Calculated properties

* EuLuCuTe3 in Cmcm: r²SCAN+rVV10 formation enthalpy -1.33 eV atom⁻¹
* RbTlCl2 in Fm-3m: HSEsol calculated band gap 4.67 eV
* PtSnTe in Pca2_1: r²SCAN+rVV10 volume 23.1 Å3/atom
* Ca2ScCAs in Pnma: r²SCAN+rVV10 formation enthalpy -0.77 eV atom⁻¹
* InGaSe2 in R3m, atomically thin sheet, layer count 1: PBE+D3(BJ) cleaving energy 0.30 J m-2
* 4H-SiC drift region 10 µm thick with a doping level of 2 × 10¹⁵ cm⁻³: VASP (PBE) (remark: an upper limit) decimal logarithm of the current density due to tunnelling at breakdown -20 A/cm²
* CaMgSn2P4 in I-4: r²SCANh formation enthalpy -0.48 eV atom⁻¹
* Pb2TiTaO6 in P4/mmm, on the lattice of Ba2TiTaO6: DFT-PBEsol calculated band gap 0.00 eV
* NaOCN in Fdd2: DFT-PBE formation enthalpy -0.91 eV atom⁻¹
* Cs5SiP3 in Pnma: DFT-HSE06 calculated direct gap Eg^dir 1.76 eV
* BaGe in Cmcm, with the lattice vectors of BaSi: DFT-PBEsol (remark: doubtful) electron-phonon mass enhancement parameter λ 0.249, average distance an electron travels between collisions at 300 K 6.983 nm
* rock-salt ScS, +2% biaxial strain parallel to (111): DFT-PBEsol unit-cell parameter a 5.181 angstrom, volumetric mass density 3.683 g/cm^3, mean distance to the closest neighbouring atom 2.590 angstrom, minimum distance from S to its nearest neighbors 2.590 angstrom, longest S bond length in the first coordination shell 2.590 angstrom, strain perpendicular to the (111) plane -2.064 %; vs measured: unstrained ScS (NaCl type, Fm-3m): a = 5.19 Å (298 K), density 3.66 g/cm³ (298 K)
* NaBeF3 in P2_12_12_1: r²SCAN+rVV10 volumetric mass density 2.61 g/cm^3, formation energy with respect to competing phases 24 meV per atom, cohesive energy 4.87 eV atom⁻¹
* Mg3TeF4 in P-4m2: r²SCAN+rVV10 volume 17.1 Å3/atom
* KAlTe2 in P2_12_12_1: HSEsol formation enthalpy -0.89 eV atom⁻¹
* NaHg2 in P6/mmm: PET-OMAD-S (machine-learned potential) (remark: without LO-TO splitting) highest optical phonon frequency at Γ 128 cm⁻¹